DFT results

PET-OMat-S (machine-learned potential) run on Mn7Pd (space group Im-3m) finished: volume of the conventional unit cell (16 atoms) = 212.1 Å³
DFT-PBEsol run on Ti3AlN4 (space group P3m1) finished: unit cell volume (Z = 1) = 92.32 Å³
DFT-PBEsol run on HfNbGe (space group I4/mmm) finished: conventional cell volume = 213.7 Å³, number of atoms in the cell = 12
DFT-PBEsol run on TiPtO4 (space group Immm) finished: cell volume = 509.9 Å³, number of atoms in the cell = 48
PET-MAD-S 1.6 (machine-learned potential) run on Y4InSe2S (space group I4/mmm) finished: volume of the unit cell (Z = 2) = 402.7 Å³, volume per atom = 25.17 Å³
PET-OMat-S (machine-learned potential) run on HfAgZn2 (space group F-43m) finished: conventional cell volume (Z = 4) = 272.2 Å³
r2SCAN+rVV10 run on FeNiP (space group P-62m) finished: unit cell volume = 98.78 Å³, number of atoms in the cell = 9
DFT (r2SCAN) run on Eu2CdPb (space group Fm-3m) finished: unit cell volume (16 atoms) = 495.0 Å³, volume per atom = 30.94 Å³
r2SCAN+U run on NaV3O8 (space group P2_1/m) finished: unit cell volume (Z = 2) = 298.8 Å³, volume per atom = 12.45 Å³
SevenNet-0 (machine-learned potential) run on Co2FeCd (space group Fm-3m) finished: volume of the conventional unit cell (16 atoms) = 211.2 Å³
r2SCAN+rVV10 run on C6H6IN (space group P3_2) finished: unit cell volume (Z = 3) = 478.8 Å³
DFT (r2SCAN) run on VIr2Al8 (space group Immm) finished: unit cell volume (22 atoms) = 327.8 Å³, volume per atom = 14.90 Å³